Computed values

Within DFT-r2SCAN, NaSrN (P-62m) is found to have a volume of the unit cell (Z = 3) of 151.5 Å³.